Calculated properties

* SnTe8Se7O32 [P1, no. 1]: r2SCANh unit-cell volume 768.5 Å³, number of atoms in the cell 48
* Hg2SeTe [P-4m2, no. 115]: DFT (PBEsol) unit-cell volume 127.0 Å³, number of atoms in the cell 4